crystal; space group; functional; energy separation to the next valence band of the same spin [eV]
BiFe(SeO3)3; P212121; r2SCAN+U; 0.00